{"formula": "NbSbO4", "sg": "Pna21", "case": "W on Nb's site", "xc": "r2SCAN with HSE06 band edges", "remark": "further charges may be stable", "transition level above valence band (+1/0) [eV]": 2.90}
{"formula": "silver(I) tellurite", "sg": "P21/c, No. 14", "case": "Sb atom occupying a Te lattice site", "xc": "r2SCAN with HSE06 band edges", "transition level above valence band (0/-1) [eV]": 0.98, "transition level below conduction band (0/-1) [eV]": 2.13}
{"formula": "silicon diphosphate", "sg": "P63/m, No. 176", "case": "F atom occupying an O lattice site, 12i site at (0.06, 0.33, 0.09)", "xc": "r2SCAN with HSE06 band edges", "transition level above valence band (+1/-1) [eV]": 4.43, "transition level below conduction band (+1/-1) [eV]": 3.76}
{"formula": "SiN1.333 glass", "case": "W atom occupying a Si site, site-to-site average", "xc": "r2SCAN meta-GGA", "remark": "the same calculation in HSE06 failed its lab check in oxides; a learned potential made the glass", "transition level above valence band (+2/+1) [eV]": 0.40, "transition level above valence band (+1/0) [eV]": 1.37, "transition level above valence band (0/-1) [eV]": 1.99, "transition level above valence band (+1/-1) [eV]": 1.68}
{"formula": "CaGeO3", "sg": "P-1", "case": "interstitial H", "xc": "r2SCAN with HSE06 band edges", "transition level above valence band (+1/-1) [eV]": 4.09, "transition level below conduction band (+1/-1) [eV]": 1.13}
{"formula": "MgHgSe2", "sg": "P-4m2", "case": "Se vacancy", "xc": "DD-RSH-CAM", "transition level above valence band (+2/0) [eV]": 1.44, "transition level below conduction band (+2/0) [eV]": 0.55}
{"formula": "H-lanthanum orthoborate", "case": "O-site vacancy, Wyckoff position 2e at (0.83, 0.25, 0.88)", "xc": "HSE06 hybrid DFT", "transition level above valence band (+2/0) [eV]": 3.76, "transition level below conduction band (+2/0) [eV]": 2.49, "transition level above valence band (0/-1) [eV]": 5.39, "transition level below conduction band (0/-1) [eV]": 0.86, "transition level above valence band (-1/-2) [eV]": 5.66, "transition level below conduction band (-1/-2) [eV]": 0.59}
{"formula": "PtSnTe", "sg": "Pca21", "case": "interstitial H", "xc": "r2SCAN with HSE06 band edges", "transition level above valence band (+1/0) [eV]": 0.16, "transition level below conduction band (+1/0) [eV]": 0.01}
{"formula": "α-diterbium trisulfide", "case": "Cl atom occupying a S lattice site, Wyckoff position 4c at (0.27, 0.25, 0.2)", "xc": "HSE06 hybrid DFT", "remark": "4f levels left out", "transition level above valence band (+1/0) [eV]": 1.30, "transition level below conduction band (+1/0) [eV]": 0.02}
{"formula": "fergusonite lutetium orthoniobate", "sg": "C2/c, No. 15", "case": "Ni atom occupying a Nb lattice site", "xc": "r2SCAN with HSE06 band edges", "remark": "further charges may be stable", "transition level above valence band (-1/-2) [eV]": 1.83, "transition level below conduction band (-1/-2) [eV]": 3.40, "transition level above valence band (-2/-3) [eV]": 3.20, "transition level below conduction band (-2/-3) [eV]": 2.03}
{"formula": "PbAs2O6", "sg": "P-31m", "case": "Cl on O's site", "xc": "DD-RSH-CAM", "remark": "further charges may be stable", "transition level above valence band (+1/-1) [eV]": 3.52, "transition level below conduction band (+1/-1) [eV]": 1.43}
{"formula": "beta-dialuminium titanium pentaoxide", "case": "Mg atom occupying an Al lattice site", "xc": "r2SCAN with HSE06 band edges", "transition level above valence band (0/-1) [eV]": 1.18, "transition level below conduction band (0/-1) [eV]": 3.57}
{"formula": "BaMg5As4", "sg": "P-3m1", "case": "Al on Mg's site, site 2d at 1/3 2/3 0.21", "xc": "HSE06 hybrid DFT", "transition level above valence band (+1/0) [eV]": 1.37, "transition level below conduction band (+1/0) [eV]": 0.02}
{"formula": "Zn2GeSiN4", "sg": "I-4, No. 82", "case": "Si-site vacancy", "xc": "r2SCAN with HSE06 band edges", "remark": "further charges may be stable", "transition level above valence band (+1/0) [eV]": 2.05, "transition level below conduction band (+1/0) [eV]": 1.95, "transition level above valence band (0/-2) [eV]": 3.07, "transition level below conduction band (0/-2) [eV]": 0.93, "transition level above valence band (-2/-3) [eV]": 3.31, "transition level below conduction band (-2/-3) [eV]": 0.69}
{"formula": "BaGeTeO6", "sg": "P312, No. 149", "case": "Al atom occupying a Ge lattice site", "xc": "HSE06 hybrid DFT", "remark": "further charges may be stable", "transition level above valence band (+1/0) [eV]": 0.55, "transition level below conduction band (+1/0) [eV]": 4.47, "transition level above valence band (0/-1) [eV]": 1.26, "transition level below conduction band (0/-1) [eV]": 3.77}
{"formula": "Ba3SrO4", "sg": "Cmmm", "case": "La on Ba's site, site 4f at 0.25 0.25 0.5", "xc": "HSE06 hybrid DFT", "remark": "further charges may be stable", "transition level above valence band (+1/0) [eV]": 3.40, "transition level below conduction band (+1/0) [eV]": 0.00}
{"formula": "Si2CN4", "sg": "Aea2, No. 41", "case": "Si-site vacancy", "xc": "HSE06 hybrid DFT", "transition level above valence band (-2/-4) [eV]": 3.95, "transition level below conduction band (-2/-4) [eV]": 1.84}
{"formula": "BiSiTe3", "sg": "R-3", "case": "Si vacancy", "xc": "HSE06 hybrid DFT", "transition level above valence band (-2/-3) [eV]": 1.12, "transition level below conduction band (-2/-3) [eV]": 0.12}
{"formula": "wurtzite magnesium selenide", "case": "interstitial Mg", "xc": "HSE06 hybrid DFT", "remark": "further charges may be stable", "transition level above valence band (+2/+1) [eV]": 3.08, "transition level below conduction band (+2/+1) [eV]": 0.60}
{"formula": "Bi2Se3", "sg": "C2/m", "case": "Zr on Bi's site, site 4i at 0.23 0 0.7", "xc": "r2SCAN+rVV10 with HSE06 band edges", "transition level above valence band (+1/0) [eV]": 0.84, "transition level below conduction band (+1/0) [eV]": 0.00}
{"formula": "SnCd2SiP4", "sg": "I-4, No. 82", "case": "Sb atom occupying a Sn lattice site", "xc": "HSE06 hybrid DFT", "transition level above valence band (+1/0) [eV]": 1.57, "transition level below conduction band (+1/0) [eV]": 0.38, "transition level above valence band (0/-1) [eV]": 1.79, "transition level below conduction band (0/-1) [eV]": 0.16}
{"formula": "delafossite copper(I) gallium oxide", "case": "Cu on the Ga site", "xc": "HSE06 hybrid DFT", "remark": "further charges may be stable", "transition level above valence band (0/-1) [eV]": 0.32, "transition level below conduction band (0/-1) [eV]": 2.13}
{"formula": "AlInO3", "sg": "P63/mmc, No. 194", "case": "Sn atom occupying an In lattice site", "xc": "HSE06 hybrid DFT", "remark": "further charges may be stable", "transition level above valence band (+1/0) [eV]": 4.01, "transition level below conduction band (+1/0) [eV]": 0.04}
{"formula": "chalcopyrite InAlAs2", "sg": "I-42d", "case": "interstitial H", "xc": "HSE06 hybrid DFT", "transition level above valence band (+1/-1) [eV]": 1.06, "transition level below conduction band (+1/-1) [eV]": 0.58}